Computed values

At the DFT-r2SCAN level, Pd$_2$PtTe$_4$ in C2/m shows an imaginary part of the dielectric constant due to interband transitions at 3 eV of 7.3 and an imaginary part of the dielectric constant due to interband transitions at 5 eV of 6.1.
At the DFT-r2SCAN level, Sc$_6$IrCu$_5$ in Cmmm shows an imaginary part of the dielectric constant due to interband transitions at 0.5 eV of 80, an imaginary part of the dielectric constant due to interband transitions at 0.75 eV of 29, an imaginary part of the dielectric constant due to interband transitions at 1 eV of 14, an imaginary part of the dielectric constant due to interband transitions at 1.25 eV of 8.1, an imaginary part of the dielectric constant due to interband transitions at 1.5 eV of 8.8 and an imaginary part of the dielectric constant due to interband transitions at 2 eV of 8.7.
According to DFT-r2SCAN, Zr$_5$S$_8$ in R$\bar{3}$m has an imaginary part of the dielectric constant due to interband transitions at 0.5 eV of 11, an imaginary part of the dielectric constant due to interband transitions at 0.75 eV of 6.0, an imaginary part of the dielectric constant due to interband transitions at 1 eV of 17, an imaginary part of the dielectric constant due to interband transitions at 1.25 eV of 12, an imaginary part of the dielectric constant due to interband transitions at 1.5 eV of 7.7 and an imaginary part of the dielectric constant due to interband transitions at 2 eV of 2.3.
According to DFT-r2SCAN, TaNb4C4 in I4/m has an imaginary part of the dielectric constant due to interband transitions at 0.5 eV of 71, an imaginary part of the dielectric constant due to interband transitions at 0.75 eV of 41, an imaginary part of the dielectric constant due to interband transitions at 1 eV of 35, an imaginary part of the dielectric constant due to interband transitions at 1.25 eV of 29, an imaginary part of the dielectric constant due to interband transitions at 1.5 eV of 30 and an imaginary part of the dielectric constant due to interband transitions at 2 eV of 25.
At the r²SCAN+rVV10 level, NiBi$_3$Te in P2$_1$/m shows an imaginary part of the dielectric constant due to interband transitions at 3 eV of 20 and an imaginary part of the dielectric constant due to interband transitions at 5 eV of 6.9.
At the DFT-r2SCAN level, Ba$_2$Zn$_3$Ga$_5$ in Ibam shows an imaginary part of the dielectric constant due to interband transitions at 0.5 eV of 68, an imaginary part of the dielectric constant due to interband transitions at 0.75 eV of 32, an imaginary part of the dielectric constant due to interband transitions at 1 eV of 22, an imaginary part of the dielectric constant due to interband transitions at 1.25 eV of 21, an imaginary part of the dielectric constant due to interband transitions at 1.5 eV of 19 and an imaginary part of the dielectric constant due to interband transitions at 2 eV of 20.
At the DFT-r2SCAN level, YRh$_2$P in Cmcm shows an imaginary part of the dielectric constant due to interband transitions at 3 eV of 12 and an imaginary part of the dielectric constant due to interband transitions at 5 eV of 7.4.
According to DFT-r2SCAN, SrRhPtSi$_2$ in I$\bar{4}$m2 has an imaginary part of the dielectric constant due to interband transitions at 0.5 eV of 47, an imaginary part of the dielectric constant due to interband transitions at 0.75 eV of 34, an imaginary part of the dielectric constant due to interband transitions at 1 eV of 28, an imaginary part of the dielectric constant due to interband transitions at 1.25 eV of 19, an imaginary part of the dielectric constant due to interband transitions at 1.5 eV of 16 and an imaginary part of the dielectric constant due to interband transitions at 2 eV of 10.
At the DFT-r2SCAN level, PaIrAl in P$\bar{6}$2m shows an imaginary part of the dielectric constant due to interband transitions at 3 eV of 16 and an imaginary part of the dielectric constant due to interband transitions at 5 eV of 12.
According to DFT-r2SCAN, V2IrPd in P4/mmm has an imaginary part of the dielectric constant due to interband transitions at 3 eV of 25 and an imaginary part of the dielectric constant due to interband transitions at 5 eV of 9.9.
According to DFT-r2SCAN, Rh2CdGa in P4/mmm has an imaginary part of the dielectric constant due to interband transitions at 0.5 eV of 22, an imaginary part of the dielectric constant due to interband transitions at 0.75 eV of 17, an imaginary part of the dielectric constant due to interband transitions at 1 eV of 18, an imaginary part of the dielectric constant due to interband transitions at 1.25 eV of 19, an imaginary part of the dielectric constant due to interband transitions at 1.5 eV of 20 and an imaginary part of the dielectric constant due to interband transitions at 2 eV of 18.
According to DFT-r2SCAN, Ta4Nb3Rh in P4/mmm has an imaginary part of the dielectric constant due to interband transitions at 0.5 eV of 107, an imaginary part of the dielectric constant due to interband transitions at 0.75 eV of 64, an imaginary part of the dielectric constant due to interband transitions at 1 eV of 53, an imaginary part of the dielectric constant due to interband transitions at 1.25 eV of 47, an imaginary part of the dielectric constant due to interband transitions at 1.5 eV of 33 and an imaginary part of the dielectric constant due to interband transitions at 2 eV of 19.
At the DFT-r2SCAN level, PtCuZn$_2$ in Pmmn shows an imaginary part of the dielectric constant due to interband transitions at 3 eV of 7.6 and an imaginary part of the dielectric constant due to interband transitions at 5 eV of 7.4.
At the DFT-r2SCAN level, Ti$_6$RhTe$_2$ in P$\bar{6}$2m shows an imaginary part of the dielectric constant due to interband transitions at 0.5 eV of 57, an imaginary part of the dielectric constant due to interband transitions at 0.75 eV of 45, an imaginary part of the dielectric constant due to interband transitions at 1 eV of 44, an imaginary part of the dielectric constant due to interband transitions at 1.25 eV of 39, an imaginary part of the dielectric constant due to interband transitions at 1.5 eV of 29 and an imaginary part of the dielectric constant due to interband transitions at 2 eV of 23.
At the DFT-r2SCAN level, ScIn in P4/mmm shows an imaginary part of the dielectric constant due to interband transitions at 0.5 eV of 36, an imaginary part of the dielectric constant due to interband transitions at 0.75 eV of 26, an imaginary part of the dielectric constant due to interband transitions at 1 eV of 27, an imaginary part of the dielectric constant due to interband transitions at 1.25 eV of 14, an imaginary part of the dielectric constant due to interband transitions at 1.5 eV of 16 and an imaginary part of the dielectric constant due to interband transitions at 2 eV of 16.
According to DFT-r2SCAN, SrLaGe$_3$ in Cmcm has an imaginary part of the dielectric constant due to interband transitions at 3 eV of 15 and an imaginary part of the dielectric constant due to interband transitions at 5 eV of 7.1.